Computed values

DFT-r2SCAN predicts that ZrNbMn (space group Imma) has a log moment slope with log volume of 1.38 and a hydrostatic bulk modulus of 114 GPa. DFT-r2SCAN gives V3WMn2 intermetallic (space group P4/mmm) a log moment slope with log volume of 2.20 and a hydrostatic bulk modulus of 126 GPa. DFT-r2SCAN gives manganese iron boride (MnFeB3) (space group Cmcm) a log moment slope with log volume of 1.44 and a hydrostatic bulk modulus of 219 GPa. r2SCAN+U predicts that MgCr7(SO4)12 (space group P1) has a log moment slope with log volume of 0.01 and a hydrostatic bulk modulus of 58.5 GPa. r2SCAN+U gives strontium iron ruthenium oxide (Sr6FeRu2O12) (space group C2/m) a log moment slope with log volume of 0.04 and a hydrostatic bulk modulus of 132 GPa. DFT-r2SCAN predicts that TaCo2Ni intermetallic (space group R-3m) has a log moment slope with log volume of 2.74 and a hydrostatic bulk modulus of 246 GPa. r2SCAN+U gives Sr2MnIrO6 (space group I4/m) a log moment slope with log volume of 0.69 and a hydrostatic bulk modulus of 150 GPa. DFT-r2SCAN gives LaMnGa6 intermetallic (space group P4/mmm) a log moment slope with log volume of 1.20 and a hydrostatic bulk modulus of 74.4 GPa. DFT-r2SCAN predicts that calcium manganese palladium arsenide (Ca2MnPd3As4) (space group P-4m2) has a log moment slope with log volume of 0.41 and a hydrostatic bulk modulus of 87.5 GPa. DFT-r2SCAN predicts that Sc2FeAl3 intermetallic (space group P63/mmc) has a log moment slope with log volume of 0.99 and a hydrostatic bulk modulus of 96.6 GPa. DFT-r2SCAN predicts that Y3MnIn3Ge2 (space group P-62m) has a log moment slope with log volume of 0.67 and a hydrostatic bulk modulus of 75.6 GPa. r2SCAN+U predicts that manganese platinum oxide (MnPtO4) (space group Cmmm) has a log moment slope with log volume of 1.11 and a hydrostatic bulk modulus of 231 GPa. DFT-r2SCAN gives Nb5Cr4Al intermetallic (space group P4/mmm) a log moment slope with log volume of 4.37 and a hydrostatic bulk modulus of 179 GPa. DFT-r2SCAN predicts that Mn2RhAu6 intermetallic (space group C2/m) has a log moment slope with log volume of 0.32 and a hydrostatic bulk modulus of 146 GPa. DFT-r2SCAN gives vanadium molybdenum silicide (V2MoSi6) (space group C222) a log moment slope with log volume of 15.6 and a hydrostatic bulk modulus of 194 GPa. DFT-r2SCAN predicts that lanthanum iron platinum germanide (La2FePt3Ge4) (space group P-4m2) has a log moment slope with log volume of 0.66 and a hydrostatic bulk modulus of 127 GPa.